Simulation summary

We ran r²SCAN on Pt$_8$Ta in I4/mmm, tetragonal and found that its volume of the unit cell is 278.3 Å³, its number of atoms in the cell is 18 and its volume per atom is 15.46 Å³.